{"compound": "Ba3Zn4Ge4", "space_group": "Immm", "method": "DFT-r2SCAN", "volume-normalised absorption cross-section of a small spherical particle in water over 400–700 nm [μm²/μm³]": 13, "volume-normalised absorption cross-section of a small spherical particle in water over 700–1350 nm [μm²/μm³]": 4.9}